First-principles data

LaBa₃P₃ (space group R3c, rhombohedral) | r2SCAN+rVV10 | atomic volume: 31.2 Å3/atom